DFT results

Formula; Space group; Theory; Remark; Result
TaVP₃O₁₂; R3c, rhombohedral; r2SCAN+U; -; net moment 1.00 μB/formula unit
CoNiCa₂Si₄O₁₂; C2, monoclinic; r2SCAN+U; -; magnetic moment 0.00 μB per formula unit
HfSeI; Pmmn, orthorhombic; rev-vdW-DF2; -; total magnetic moment 0.00 μB/formula unit
Li₄Tb₃Sn₄ intermetallic; Immm, orthorhombic; r2SCAN; 4f moments left out; total magnetic moment per formula unit 0.00 μB
Sn8Ge15VO48; P1; r2SCAN; the magnetic order is undecided; total magnetic moment 1.00 μB per formula unit
rubidium zinc oxide (Rb₂Zn₂O₃); P2₁/c, monoclinic; HSE06; -; total spin moment per formula unit 0.00 μB
HfCoP; Pnma; PBE; -; net moment 0.00 μB/formula unit
AuCrTe2; P-3m1; RPBE; not the ground state; total spin moment 3.21 μB per formula unit